Calculated properties

According to r²SCAN, tetragonal La2Ir4Ge3P (P-4m2, No. 115) has a ⟨ε_2^inter⟩ (800–2500 nm) of 34. According to r²SCAN, tetragonal Ta2Co2RuIrZn2 (P-4m2, No. 115) has a net spin moment of 0.01 μB/atom.